Computed values

DFT-r2SCAN run on Sn2CuY2 (C2/m, No. 12) finished: shear modulus G = 42.4 GPa, Young's modulus of elasticity = 108 GPa, ν = 0.27, crystallographic density D_x = 6.68 g/cm^3, bulk modulus = 77.2 GPa, universal elastic anisotropy (A_U) = 0.51
DFT-r2SCAN run on InCoHf2 (C2/m, No. 12) finished: shear modulus G = 49.4 GPa, Young's modulus of elasticity = 129 GPa, ν = 0.31, crystallographic density D_x = 11.4 g/cm^3, bulk modulus = 113 GPa, universal elastic anisotropy (A_U) = 0.75
r²SCAN+rVV10 run on Ti3LiSe6 (P-3m1, No. 164) finished: shear modulus G = 28.7 GPa, Young's modulus of elasticity = 69.1 GPa, ν = 0.20, crystallographic density D_x = 5.04 g/cm^3, bulk modulus = 36.8 GPa, universal elastic anisotropy (A_U) = 1.4
DFT-r2SCAN run on Pt3Ac (Pm-3m, No. 221) finished: shear modulus G = 41 GPa, Young's modulus of elasticity = 113 GPa
DFT-PBEsol run on Al2O3 (C2/c) finished: shear modulus G = 105 GPa, Young's modulus of elasticity = 265 GPa [observed: Al2O3 (phase not stated): shear modulus = 148.2 GPa, Young's modulus = 380 GPa (whisker)]
DFT-r2SCAN run on CdSiN2 (I-42d, No. 122) finished: shear modulus G = 96.2 GPa, Young's modulus of elasticity = 247 GPa, ν = 0.29, crystallographic density D_x = 5.95 g/cm^3, bulk modulus = 192 GPa, universal elastic anisotropy (A_U) = 1.0
DFT-r2SCAN run on Ni2ZrSi2 (I4/mmm, No. 139) finished: shear modulus G = 90 GPa, Young's modulus of elasticity = 232 GPa
DFT-r2SCAN run on CuCaF5 (C2/c, No. 15) finished: shear modulus G = 32.7 GPa, Young's modulus of elasticity = 85.5 GPa, ν = 0.31, crystallographic density D_x = 3.42 g/cm^3, bulk modulus = 73.5 GPa, universal elastic anisotropy (A_U) = 4.5
DFT-r2SCAN run on Ba5Pt2Zn5 (C2/m) finished: shear modulus G = 12.6 GPa, Young's modulus of elasticity = 32.7 GPa, ν = 0.29, crystallographic density D_x = 6.22 g/cm^3, bulk modulus = 25.9 GPa, universal elastic anisotropy (A_U) = 0.27
DFT-r2SCAN run on La2Rh3Pt (R-3m) finished: shear modulus G = 49.2 GPa, Young's modulus of elasticity = 133 GPa, ν = 0.35, crystallographic density D_x = 11.4 g/cm^3, bulk modulus = 149 GPa, universal elastic anisotropy (A_U) = 0.58
DFT-r2SCAN run on HoHSe (P-6m2, No. 187) finished: shear modulus G = 71.1 GPa, Young's modulus of elasticity = 170 GPa, ν = 0.19, crystallographic density D_x = 8.36 g/cm^3, bulk modulus = 91.9 GPa, universal elastic anisotropy (A_U) = 0.03
r²SCAN+U run on SrNiTiP3O12 (R3, No. 146) finished: shear modulus G = 50.7 GPa, Young's modulus of elasticity = 115 GPa, ν = 0.13, crystallographic density D_x = 3.55 g/cm^3, bulk modulus = 43.7 GPa, universal elastic anisotropy (A_U) = 0.97
DFT-r2SCAN run on Al4Ga3Sr (P4/mmm, No. 123) finished: shear modulus G = 44.0 GPa, Young's modulus of elasticity = 108 GPa, ν = 0.22, crystallographic density D_x = 4.17 g/cm^3, bulk modulus = 64.3 GPa, universal elastic anisotropy (A_U) = 0.18
DFT-r2SCAN run on Ti2HfScSb2 (I4mm, No. 107) finished: shear modulus G = 53 GPa, Young's modulus of elasticity = 136 GPa
DFT-r2SCAN run on Ag2Ca4Ge (R-3m, No. 166) finished: shear modulus G = 20.8 GPa, Young's modulus of elasticity = 51.9 GPa, ν = 0.25, crystallographic density D_x = 3.86 g/cm^3, bulk modulus = 34.4 GPa, universal elastic anisotropy (A_U) = 0.13
DFT-r2SCAN run on GaMg6Li5Na4Sb8O32 (I-4, No. 82) finished: shear modulus G = 61 GPa, Young's modulus of elasticity = 154 GPa
DFT-r2SCAN run on ZnNi3Y4 (Pmm2, No. 25) finished: shear modulus G = 22.0 GPa, Young's modulus of elasticity = 60.0 GPa, ν = 0.37, crystallographic density D_x = 5.96 g/cm^3, bulk modulus = 74.5 GPa, universal elastic anisotropy (A_U) = 0.72
DFT-r2SCAN run on Sc3Sb2S (P-3m1, No. 164) finished: shear modulus G = 48.3 GPa, Young's modulus of elasticity = 120 GPa, ν = 0.24, crystallographic density D_x = 5.01 g/cm^3, bulk modulus = 77.9 GPa, universal elastic anisotropy (A_U) = 0.64
DFT-r2SCAN run on ZnKB3O6 (P-1, No. 2) finished: shear modulus G = 25.7 GPa, Young's modulus of elasticity = 65.1 GPa, ν = 0.27, crystallographic density D_x = 2.86 g/cm^3, bulk modulus = 32.5 GPa, universal elastic anisotropy (A_U) = 5.2
DFT-r2SCAN run on Na2Zn(SeO4)2·2H2O (P-1, No. 2) finished: shear modulus G = 24.5 GPa, Young's modulus of elasticity = 62.8 GPa, ν = 0.29, crystallographic density D_x = 3.52 g/cm^3, bulk modulus = 47.7 GPa, universal elastic anisotropy (A_U) = 0.62
DFT-r2SCAN run on Heusler InAu2Pr finished: shear modulus G = 16.7 GPa, Young's modulus of elasticity = 47.2 GPa, ν = 0.41, crystallographic density D_x = 11.9 g/cm^3, bulk modulus = 90.2 GPa, universal elastic anisotropy (A_U) = 0.00
DFT-r2SCAN run on Ni2PrP2 (I4/mmm, No. 139) finished: shear modulus G = 84.0 GPa, Young's modulus of elasticity = 207 GPa, ν = 0.24, crystallographic density D_x = 7.08 g/cm^3, bulk modulus = 128 GPa, universal elastic anisotropy (A_U) = 0.51
DFT-r2SCAN run on AlRh2TiLa (I-4m2, No. 119) finished: shear modulus G = 10.1 GPa, Young's modulus of elasticity = 29.5 GPa, ν = 0.46, crystallographic density D_x = 7.23 g/cm^3, bulk modulus = 117 GPa, universal elastic anisotropy (A_U) = 12
DFT-r2SCAN run on Pd5CuSe8 (F-43m, No. 216) finished: shear modulus G = 20.7 GPa, Young's modulus of elasticity = 57.7 GPa, ν = 0.39, crystallographic density D_x = 7.03 g/cm^3, bulk modulus = 91.5 GPa, universal elastic anisotropy (A_U) = 0.20
r²SCAN+rVV10 run on KN3H8 (C222_1, No. 20) finished: shear modulus G = 9.9 GPa, Young's modulus of elasticity = 25.0 GPa, ν = 0.26, crystallographic density D_x = 1.39 g/cm^3, bulk modulus = 17.0 GPa, universal elastic anisotropy (A_U) = 0.32
r²SCAN+rVV10 run on IrSiSe3 (P-31m, No. 162) finished: shear modulus G = 17 GPa, Young's modulus of elasticity = 45 GPa
DFT-r2SCAN run on SnAlAsO6 (P-31c, No. 163) finished: shear modulus G = 136 GPa, Young's modulus of elasticity = 341 GPa, ν = 0.25, crystallographic density D_x = 5.94 g/cm^3, bulk modulus = 226 GPa, universal elastic anisotropy (A_U) = 0.13
r²SCAN+rVV10 run on La4Se3S (Cmmm, No. 65) finished: shear modulus G = 36.3 GPa, Young's modulus of elasticity = 94.3 GPa, ν = 0.30, crystallographic density D_x = 6.25 g/cm^3, bulk modulus = 77.5 GPa, universal elastic anisotropy (A_U) = 3.2
DFT-r2SCAN run on Ni16Ge14BAs (Pm) finished: shear modulus G = 66 GPa, Young's modulus of elasticity = 172 GPa
DFT (LDA) run on LaNiSb (P63/mmc) finished: shear modulus G = 35 GPa, Young's modulus of elasticity = 95 GPa
DFT-r2SCAN run on SnZn2SiAs4 (I-4, No. 82) finished: shear modulus G = 41 GPa, Young's modulus of elasticity = 102 GPa
r²SCAN+U+rVV10 run on NH4FePO4·H2O (Pc, No. 7) finished: shear modulus G = 21.0 GPa, Young's modulus of elasticity = 56.0 GPa, ν = 0.33, crystallographic density D_x = 2.63 g/cm^3, bulk modulus = 52.5 GPa, universal elastic anisotropy (A_U) = 0.63 [observed: NH4FePO4(H2O) (orthorhombic, Pmn21): density = 2.57 g/cm³]